When VMnB2 in C2/c, #15 is calculated with r²SCAN, the unit cell volume is 278.4 Å³ and the number of formula units Z is 8.
When ZnVO3 in Cmcm, #63 is calculated with PET-OMat-S (machine-learned potential), the unit cell volume is 292.5 Å³, the number of atoms in the cell is 20 and the volume per atom is 14.62 Å³.
We ran HSE06 on Mn7Pd in Im-3m, #229 and found that its volume of the conventional unit cell (16 atoms) is 272.0 Å³.
When La2ZnPdO6 in P21/c, #14 is calculated with HSE06, the unit cell volume is 248.4 Å³ and the number of formula units Z is 2.